Calculated properties

r2SCAN run on hexagonal B2BeSi2 (space group P63mc), (20-21) face (remark: may be polar) finished: γ_surf = 2.07 J/m²
vdW-DF3-opt2 run on orthorhombic perovskite O3ScSm finished: ΔH_f = -3.75 eV atom⁻¹
r2SCAN run on tetragonal BaLi2O2 (space group I41/amd) finished: effective mass of electrons = 0.45 m_0
r2SCAN+D3(BJ)-ATM run on triclinic Cl2NbSe2 (space group P-1) finished: hole effective mass m_h* harmonically averaged over directions = 2.404 m_0
r2SCAN run on Ta5Nb4Rh (space group P4/mmm) finished: perceptual lightness L* = 80, redness (a*) = 4, CIE 1976 b* coordinate = 8, CIELAB chroma C* = 9
r2SCAN run on tetragonal Ca2LaSe (space group P4/nmm) finished: average volume per atom = 35.9 Å³/atom
HSE06 run on Cs3Nb2Br9 (space group P63/mmc) finished: computed VBM–CBM gap = 1.17 eV
r2SCAN+D3(BJ) run on cubic Cu3P (space group Pm-3m) finished: computed VBM–CBM gap = 0.55 eV
r2SCAN run on monoclinic Gd5Ir2 (space group C2/c), (100) face, outermost layer Gd, subsurface Ir finished: change in distance of the outermost Gd atoms from the slab midplane on relaxation = -0.14 Å
r2SCAN run on Sn2Si2CGe3 (space group Cmm2), +4.5% shear strain between [001] and [010] finished: computed VBM–CBM gap = 0.00 eV
r2SCAN run on orthorhombic CdS2Sn (space group Pnma) finished: compression modulus = 31 GPa
r2SCAN run on rhombohedral ordered LiTa0.25Nb0.75O3 (space group R3) (remark: signs depend on the cell's orientation) finished: d11 = 0.3 pC/N, d14 = 0.3 pC/N, d15 = 61.4 pC/N, d22 = -19.9 pC/N, d31 = -0.6 pC/N, d33 = 7.4 pC/N
r2SCAN+rVV10 run on KTlCdSe2 (space group C2/m) finished: ΔH_f = -0.85 eV atom⁻¹
r2SCAN+rVV10 run on SrCaMg2Bi4 (space group I4mm) (remark: metallic, and in good metals electrons carry most of the heat) finished: Pugh's ratio B/G = 1.46, longitudinal wave speed c_L = 3.20 km/s, speed of sound (transverse waves) = 1.91 km/s, Debye sound velocity v_D = 2.12 km/s, θ_D = 202 K, κ_L,min = 0.40 W m⁻¹ K⁻¹
r2SCAN run on orthorhombic Ag9Al2Sr3 (space group Immm) finished: EFG V_zz (Al) = 1.78 ×10²¹ V/m², EFG asymmetry parameter η at the Al site = 0.99, magnitude of the Al quadrupole coupling constant = 6.31 MHz, highest ν_NQR(Al) = 1.67 MHz
r2SCAN+U run on rhombohedral BeFeGeO4 (space group R3) finished: crystal density = 4.16 g/cm³, ΔE vs. competing phases = 48 meV per atom
r2SCAN+rVV10 run on monoclinic C6H11NO3 (space group P21) finished: mean net atomic charge of C from Bader analysis = 0.52 e, mean net atomic charge of H from Bader analysis = 0.16 e, mean net atomic charge of O from Bader analysis = -1.25 e, mean net atomic charge of N from Bader analysis = -1.10 e
r2SCAN run on ScMo2Fe9 (space group R-3m) finished: μ_0M_s = 1.49 T, DOS spin polarization at E_F = 25 %
r2SCAN+rVV10 run on monoclinic La2S6Tl3Y (space group C2/m) finished: m*_DOS (electrons) = 1.9 m_0, effective density of states in the conduction band at 300 K = 6.5e+19 per cm³, splitting between the lowest and second-lowest conduction bands = 0.10 eV, hole effective mass m_h* = 0.42 m_0, density of states effective mass of holes = 0.44 m_0, hole effective density of states (Nv) at 300 K = 7.3e+18 per cm³
r2SCAN run on triclinic Fe13Si2 (space group P-1), (012) face finished: γ_surf = 2.45 J/m²
r2SCAN run on hexagonal Au3Bi (space group P63/mmc) finished: Au 5d PDOS per atom integrated over occupied states = 9.7, occupied Au 5d band center relative to the Fermi level = -4.29 eV, Bi 6s PDOS per atom integrated over occupied states = 2.0, occupied Bi 6s band center relative to the Fermi level = -11.02 eV, Bi 6p PDOS per atom integrated over occupied states = 3.2, occupied Bi 6p band center relative to the Fermi level = -3.74 eV
r2SCAN run on Ba5Pd2Sb (space group I4/mcm) finished: μ_0M_s = 0.016 T, DOS spin polarization at E_F = 0.0 %
r2SCAN with HSE06 band edges run on orthorhombic CsH5N2 (space group Pnma), potassium replacing cesium finished: E_ZPL (electron capture, initial charge +1) = 3.04 eV, Franck–Condon shift for electron capture at charge +1 = 1.22 eV, average phonon energy for electron capture in charge state +1 = 77 meV, classical electron capture barrier for charge state +1 = 0.69 eV, luminescence band maximum for radiative capture of an electron by the defect with charge +1 = 1.83 eV, luminescence band width at 300 K for capture of an electron by the defect with charge +1 = 0.76 eV
PBE0 run on tetragonal B4Li2O7 (space group I41cd) finished: compression modulus = 42 GPa